DFT results

compound; space group; functional; result
LuCl3; Fm-3m; r²SCAN+rVV10; "unit cell volume 313.0 Å³; number of atoms in the cell 16; volume per atom 19.56 Å³"
Ta44PdB90; C2/m; r²SCAN; cell volume (270 atoms) 2465 Å³
Co7Ga; Fm-3m; HSE; "conventional cell volume 373.3 Å³; number of formula units Z 4"
SnBrI3; P21; rVV10; "volume of the unit cell 427.8 Å³; number of formula units Z 2; volume per atom 42.78 Å³"
Nb3In; Cmmm; r²SCAN; unit cell volume (Z = 2) 151.0 Å³
thortveitite-type Mg2As2O7; C2/m; r²SCAN; "cell volume V 259.2 Å³; number of formula units Z 2"
rutile GeO2; P42/mnm; OFR2; "cell volume 56.50 Å³; number of formula units Z 2"
ZrTiTe4; P2/m; optB86b-vdW; "volume of the unit cell 168.7 Å³; number of formula units Z 1"
AgSnBi2Te4; P2/m; r²SCAN; "unit cell volume 249.8 Å³; number of formula units Z 1; volume per atom 31.23 Å³"
Ti4NbIn3; P4/mmm; r²SCAN; "volume of the unit cell (8 atoms) 148.2 Å³; volume per atom 18.52 Å³"
Tm6WO12; R-3; r²SCAN; "cell volume V (hexagonal axes) 729.6 Å³; number of formula units Z 3"
calcite-type ScBO3; R-3c; AM05; volume of the unit cell (hexagonal axes, Z = 6) 298.2 Å³